Calculated properties

CaVAsO6 (space group P-31c, No. 163)
functional: r2SCAN meta-GGA
electrons per atom (filled shells, O 2p): 4.9
band centre from the valence band top (filled shells, O 2p): -2.14 eV

tetragonal InGaAs2 (112) [zincblende (110)] on a tetragonal AlInAs2 (112) [zincblende (110)] substrate, coincidence cell 2
functional: HSE06 hybrid DFT
remark: not checked against measurements
valence offset (film less substrate): 0.25 eV
conduction offset (film less substrate): -0.58 eV

LaYMn2Al6 intermetallic (space group Fm-3m, No. 225)
functional: DFT (PBEsol)
calculated band gap: 0.00 eV

ZrIr3 on c-BN(001)
functional: r2SCAN meta-GGA
interface energy: 3.61 J/m²

Ag2SO3 (space group P21/c, No. 14)
functional: r2SCAN meta-GGA
energy above hull: 97 meV/atom
cohesive energy: 3.66 eV/atom
density: 5.59 g/cm³
experiment: density = 5.4 g/cm³

Ce3Pt3InSn2 (space group Amm2)
functional: r2SCAN meta-GGA
field gradient Vzz (In): 4.38 ×10²¹ V/m²
quadrupole coupling size (In): 81.7 MHz
highest NQR line (In): 13.6 MHz
field gradient Vzz (Sn): 9.37 ×10²¹ V/m²
field gradient's asymmetry (Sn): 0.45

KScS2 (potassium scandium sulfide) (space group R-3m, No. 166), (10-14) surface
functional: r2SCAN+rVV10
surface ionization energy: 4.96 eV

LaNiZn4 (space group P-6m2)
functional: r2SCAN meta-GGA
mean Bader charge (La): 1.37 e
mean Bader charge (Ni): -0.52 e
mean Bader charge (Zn): -0.21 e

Li2VTeO6 (space group Pnn2, No. 34)
functional: r2SCAN shifted to the HSE06 gap
calculated onset above band gap: 0.06 eV
onset of direct absorption at 10 per μm: 2.96 eV
direct absorption at 589 nm: 0.00 per μm
efficiency of an ideal solar cell 0.5 μm thick by direct absorption: 9.2 %

Si-I, complex of Sn on a lattice site and an interstitial Fe atom
functional: HSE06 hybrid DFT
binding energy (positive if they attract) (Sn_Si(0) + Fe_i(+1) → Sn_Si–Fe_i(+1)): 0.08 eV
binding energy (positive if they attract) (Sn_Si(0) + Fe_i(0) → Sn_Si–Fe_i(0)): -0.05 eV

Pb3Sn2HgSe6 (space group C2/m)
functional: DFT (PBEsol)
elastic Debye temperature: 177.9 K

Ni7Pt intermetallic (space group Fm-3m, No. 225)
functional: r2SCAN, with independent particles
film's extinction coefficient k at 365 nm: 3.00
film's refractive index n at 365 nm: 1.34

LiSnN (lithium tin nitride) (space group C2/m, No. 12)
functional: r2SCAN+rVV10
states at Fermi level with spin-orbit coupling: 0.03 per eV per atom

PdAgN2 (palladium silver nitride) (space group P63/mmc, No. 194)
functional: DFT-LDA
density of states within about 0.2 eV of the Fermi level: 0.782 states/eV per atom

Nb4MoIr5 intermetallic (space group P4/mmm, No. 123)
functional: r2SCAN meta-GGA
mean Bader charge (Nb): 1.20 e
mean Bader charge (Mo): 0.91 e
mean Bader charge (Ir): -1.14 e

Ba2LaTaO6 (barium lanthanum tantalum oxide) (space group P21/c, No. 14), W on the Ta site
functional: r2SCAN with HSE06 band edges
remark: further charges may be stable
unpaired electrons (charge +1): 0.00
unpaired electrons (charge 0): 1
unpaired electrons (charge -1): 2
unpaired electrons (charge -2): 3

La3BeCrS7 (lanthanum beryllium chromium sulfide) (space group P63, No. 173), at 300 K
functional: r2SCAN meta-GGA
median free path (heat carriers): 55 nm
median speed (heat carriers): 2.4 km/s
median lifetime (heat carriers): 18 ps

LaSmN2 (lanthanum samarium nitride) (space group P4/mmm, No. 123)
functional: HSE06 hybrid DFT
remark: doubtful: the run may have ended in a false, metastable or unconverged electronic or spin state
density of states within about 0.4 eV of the Fermi level: 0.614 states/eV per atom
spin polarisation near the Fermi level: 88.72 %
largest spin moment on one atom: 5.237 μB

Ca2MgAu3Ge4 (calcium magnesium gold germanide) (space group P-4m2, No. 115)
functional: r2SCAN meta-GGA
density: 7.96 g/cm³

SrB2Se6 (space group Cmc21)
functional: r2SCAN and r2SCAN+rVV10
highest polar longitudinal frequency: 670 cm-1

Zn2Sn2Sb3P (space group C2, No. 5)
functional: r2SCAN+rVV10
bulk over shear modulus: 1.83
longitudinal sound speed: 4.15 km/s
transverse sound speed: 2.33 km/s
mean sound speed: 2.60 km/s
Debye temperature: 253 K
minimum lattice thermal conductivity: 0.52 W/(m K)

MoNi2Pt5 (space group Pbam)
functional: r2SCAN meta-GGA
largest spin moment within a sphere: 0.49 μB

Fe15O16 (iron oxide) (space group P-1, No. 2)
functional: r2SCAN+U
remark: the magnetic order is undecided
net moment: 0.19 μB per atom

Ta3W4 intermetallic (space group I4/mmm, No. 139)
functional: HSE06 hybrid DFT
density of states within about 0.4 eV of the Fermi level: 0.506 states/eV per atom

SrSi2O5 (space group Cmce, No. 64), Si 2p, reference: silicon, in space group 227
functional: r2SCAN meta-GGA
binding energy from the valence band top: 100.64 eV
binding energy shift: 1.85 eV
initial state part of the shift: -0.21 eV
screening part of the shift: 2.06 eV

Cu2GaS3 (copper gallium sulfide) (space group Cc, No. 9)
functional: r2SCAN+rVV10
bulk modulus: 90 GPa

Ta3Se2 (tantalum selenide) (space group Aem2, No. 39)
functional: r2SCAN+rVV10
nearest neighbours (Ta–Se): 2.54 Å
nearest neighbours (Ta–Ta): 2.81 Å

CuCdCl4 (copper cadmium chloride) (space group C2/c, No. 15)
functional: r2SCAN+U+rVV10
energy above hull: 25 meV/atom
density: 3.87 g/cm³

tetragonal NaTaO3 (space group P4/mbm, No. 127)
functional: r2SCAN shifted to the HSE06 gap
refractive index at long wavelengths: 2.07
electronic permittivity: 4.27
refractive index at 589 nm: 2.13
birefringence at long wavelengths: 0.004
birefringence at 589 nm: 0.004
Abbe number: 24

Mg3Au2In intermetallic (space group P4/mmm, No. 123)
functional: r2SCAN meta-GGA
shear modulus: 20.3 GPa
Young's modulus: 55.3 GPa
Poisson ratio: 0.36
density: 8.36 g/cm³
hydrostatic bulk modulus: 65.5 GPa
universal anisotropy index: 2.7

MgAg2Zn2 intermetallic (space group C2/m, No. 12)
functional: r2SCAN meta-GGA
energy of formation: -0.09 eV per atom

TiSiTe3 (space group R-3, No. 148)
functional: HSE06 hybrid DFT
sizes of the largest moments within atomic spheres (Ti): 0.89 μB